First-principles data

(110) cubic Ag3LiO4 surface (P-43n, cubic) / r2SCAN meta-GGA / surface energy: 0.77 J/m²
(010) monoclinic OsCs2O2F4 surface (C2/m, monoclinic), 9.5 Å slab / SevenNet-0 (machine-learned potential) / surface energy: 0.30 J/m²
(101) tetragonal Pt4Rh surface (I4/m, tetragonal) / r2SCAN meta-GGA / surface energy: 2.14 J/m²
(11-26) rhombohedral MgAg2GeTe4 surface (R-3m, rhombohedral) / r2SCAN+rVV10 / surface energy: 0.47 J/m²